compound & symmetry & theory & remark & result \\
\hline
manganese osmium boride Mn3OsB & P4mm & DFT (r2SCAN) & - & unit cell volume (5 atoms) 60.15 Å³; volume per atom 12.03 Å³ \\
V-Mo-W compound V6MoW3 & Amm2 & DFT (r2SCAN) & - & cell volume 283.5 Å³; number of atoms in the cell 20 \\
orthorhombic Bi2SiO5 & Cmc21 & r2SCAN+rVV10 & - & conventional cell volume 438.4 Å³; number of atoms in the cell 32 \\
cadmium mercury zinc selenide Cd2Hg2ZnSe5 & R3m & Hartree-Fock & - & conventional cell volume (hexagonal axes, 30 atoms) 902.5 Å³ \\
Gd3PSe3 & Pm-3m & DFT (r2SCAN) & - & volume of the conventional unit cell 191.4 Å³; number of formula units Z 1 \\
cesium cadmium oxide Cs2CdO2 & I4/mmm & r2SCAN+rVV10 & - & cell volume V (Z = 2) 273.8 Å³ \\
Co4PdMn & Cm & DFT (PBEsol) & doubtful & cell volume V (12 atoms) 133.8 Å³; volume per atom 11.15 Å³ \\
Fe3Si4O12 & P-1 & r2SCAN+U & - & unit cell volume 231.6 Å³; number of atoms in the cell 19; volume per atom 12.19 Å³ \\
Ba2ZnGe & R3m & DFT (PBEsol) & - & conventional cell volume (hexagonal axes, 12 atoms) 435.2 Å³ \\
Ta41Sb6Se10 & C2 & DFT (r2SCAN) & - & volume of the unit cell (Z = 2) 2307 Å³ \\
Ta3Ni5P4 & Pm & DFT (r2SCAN) & - & unit cell volume 148.7 Å³; number of formula units Z 1 \\
Bi2O2S & Pnnm & MACE-MPA-0 (machine-learned potential) & - & unit cell volume 184.1 Å³; number of atoms in the cell 10 \\
CoMoO4Cl & P4/nmm & r2SCAN+U+rVV10 & - & cell volume (14 atoms) 231.6 Å³ \\
GeSi2N4 & P21/m & DFT (PBEsol) & - & volume of the conventional unit cell 155.2 Å³; number of atoms in the cell 14 \\
iron nitride Fe8N & I4/mmm & DFT (r2SCAN) & - & unit cell volume 202.0 Å³; number of formula units Z 2 \\
YSc2P3 & I4/mmm & PET-OMAD-S (machine-learned potential) & - & cell volume V 234.0 Å³; number of atoms in the cell 12 \\